Calculated properties

Task: estimate the r2SCAN meta-GGA result for BaGaN [P4/nmm].
Answer: theoretical band gap 0.0 eV

Task: estimate the r2SCAN meta-GGA result for Ag2InGeS4 [I-4].
Answer: daylight through a 10 nm film 65 %, width of hyperbolic range 0.09 eV and mean interband ε2 from 800 to 2500 nm 1.0

Q: What does optB88-vdW give for CdZnGe2Bi4 [I-4]?
A: The density of states within about 0.2 eV of the Fermi level is 0.160 states/eV per atom.

Q: What does r2SCAN+rVV10 give for Rb4Cd3Cl10 [I4/mmm, no. 139]?
A: The volume is 29 Å³/atom.

Task: estimate the r2SCAN meta-GGA result for YAu11In [C2/m, no. 12].
Answer: reflectance (450 nm) 49 %, reflectance (550 nm) 67 %, reflectance (633 nm) 73 % and reflectance (650 nm) 73 %

Q: What does r2SCAN meta-GGA give for LaAgSi2 [Cmcm]?
A: The states at the Fermi level per eV per atom of its element (La 5d) is 0.35, the states at the Fermi level per eV per atom of its element (La 4f) is 0.10, the states at the Fermi level per eV per atom of its element (Ag 4d) is 0.048 and the states at the Fermi level per eV per atom of its element (Si 3p) is 0.20.

Q: What does mTASK give for diamond cubic silicon (on the r2SCAN structure)?
A: The theoretical band gap is 1.4 eV.
Measurements on Si (Fd-3m) find a band gap of 1.1 eV (crystalline).

Task: estimate the r2SCAN+rVV10 result for the Zr(0001) [P6_3/mmc]/Li2O(111) [Fm-3m] interface.
Answer: shortest distance across 2.74 Å and interface dipole 3.74 eV

Task: estimate the r2SCAN+rVV10 result for La2Y2S3 [C2/m, no. 12].
Answer: elastic constant (C11) 98.6 GPa, elastic constant (C12) 51.5 GPa, elastic constant (C13) 56.4 GPa, elastic constant (C22) 118 GPa, elastic constant (C23) 40.1 GPa and elastic constant (C33) 139 GPa

Task: estimate the r2SCAN0 result for Th3Si2 [P4/mbm, no. 127].
Answer: net magnetic moment 0.0 μB/atom

Q: What does r2SCAN meta-GGA give for CaZnO2 [Pnma, no. 62] (at 300 K)?
A: The median free path (heat carriers) is 4.3 nm, the median speed (heat carriers) is 2.8 km/s and the median lifetime (heat carriers) is 1.8 ps.

Task: estimate the r2SCAN meta-GGA result for TiNiGa [P-6m2, no. 187].
Answer: colour CIELAB (L*) 77, colour CIELAB (a*) -2, colour CIELAB (b*) 2 and colour CIELAB (C*) 2

Q: What does GGA-PBEsol give for ReAlSn [I4mm]?
A: The lowest optical phonon at the zone centre (negative if imaginary) is 152.8 cm⁻¹, the mean lattice thermal conductivity at 300 K is 17.38 W/(m K), the lattice thermal conductivity across the c axis at 300 K is 17.85 W/(m K), the lattice thermal conductivity along the c axis at 300 K is 16.44 W/(m K) and the mean lattice thermal conductivity at 300 K with a single isotope of each element is 18.10 W/(m K).

Q: What does HSE06 hybrid DFT give for RhCu3 [I4/mmm]?
A: The density of states within about 0.2 eV of the Fermi level is 0.253 states/eV per atom and the mean Fermi velocity is 2.944 10⁵ m/s.

Task: estimate the r2SCAN meta-GGA result for Mn4Co4GeSi3 [Pm, no. 6].
Answer: density 6.92 g/cm³, energy above competing phases 19 meV/atom, cohesive energy 4.54 eV/atom and states at Fermi level 0.17 per eV per atom

Task: estimate the r2SCAN+rVV10 result for C13H8Br3NO [P-1, no. 2].
Answer: mean Bader charge (C) 0.12 e, mean Bader charge (H) 0.15 e, mean Bader charge (O) -1.21 e, mean Bader charge (N) -1.34 e and mean Bader charge (Br) -0.07 e

Q: What does r2SCAN+rVV10 give for CsTlSiTeSe2 [C2/m, no. 12]?
A: The mean Bader basin volume (Cs) is 38.5 Å³, the mean Bader basin volume (Tl) is 34.3 Å³, the mean Bader basin volume (Si) is 11.5 Å³, the mean Bader basin volume (Te) is 42.6 Å³ and the mean Bader basin volume (Se) is 40.5 Å³.

Q: What does r2SCAN meta-GGA give for Na3NpTi2S6 [C2/m, no. 12]?
A: The resistivity times mean free path along worst axis is 667 ×10⁻¹⁶ Ω m² and the spin polarisation of current is 100 %.

Task: estimate the r2SCAN meta-GGA result for chalcopyrite zinc germanium nitride.
Answer: mean linear thermal expansion at 300 K 4.4 ppm/K, mean linear thermal expansion from 300 to 1000 K 6.0 ppm/K, fully quasi harmonic thermal expansion at 300 K 4.5 ppm/K, mean Gruneisen parameter at 300 K 0.94, thermal pressure at 300 K 2.4 MPa/K and zero point swelling 0.71 % of volume

Q: What does r2SCAN+SOC give for CaSc2Ni9 [R-3m]?
A: The magnetic anisotropy constant is -0.18 MJ/m³, the magnetic anisotropy energy is -0.019 meV per magnetic atom and the spin magnetisation is 0.17 T.

Q: What does r2SCAN+rVV10 give for the ZrSi2(010) [Cmcm]/Cu(111) [Fm-3m] interface, coincidence cell 4?
A: The work of separation is 3.49 J/m², the shortest distance across is 2.31 Å and the contact potential is 0.470 eV.

Task: estimate the r2SCAN meta-GGA result for Ti2NbSiGe5 [C2, no. 5] (at 2 GPa).
Answer: volume 15 Å³/atom

Task: estimate the r2SCAN meta-GGA result for KZr3O2N2 [P-3m1, no. 164].
Answer: bulk modulus 168 GPa

Task: estimate the r2SCAN+rVV10 result for SrLaAgS3 [Cmcm, no. 63].
Answer: nearest neighbours (Ag–S) 2.51 Å, nearest neighbours (La–S) 2.90 Å and nearest neighbours (Sr–S) 2.98 Å

Task: estimate the r2SCAN+U result for NiTa2O6 [P321] (at 600 K).
Answer: cubic forces at classical thermal displacements percent of harmonic 21, four phonon percent of heat carrying phonons scattering 9 and tunnelling percent of conductivity 22

Task: estimate the r2SCAN+U result for Na5W14O44 [P-1, no. 2].
Answer: net spin moment (with spin-orbit coupling) 0.90 μB per formula unit

Q: What does r2SCAN+SOC give for AgPb2Br5 [C2/c, no. 15]?
A: The undoped Seebeck coefficient (900 K) is 410 μV/K.

Task: estimate the r2SCAN meta-GGA result for Sc3N2S [Immm, no. 71].
Answer: lowest optical phonon at the zone centre (negative if imaginary) 135.7 cm⁻¹

Q: What does r2SCAN+SOC give for FeRh4Zn2Ge [P4/mmm, no. 123]?
A: The spin magnetisation is 0.50 T.

Q: What does r2SCAN+rVV10 give for the (331) surface of vacancy-ordered double perovskite Cs2TeBr6 [Fm-3m] (ending in 2 Br (out of CsBr3) over CsBr (out of CsBr3) and Te)?
A: The tensile surface stress averaged over directions is 0.0 N/m.

Q: What does GGA-PBEsol give for FeRhAl2 [P4/mmm, no. 123]?
A: The net magnetic moment is 0.1 μB/atom.

Q: What does r2SCAN meta-GGA give for the (0001) surface of Y3C2Cl [P-3m1]?
A: The surface ionization energy is 4.0 eV.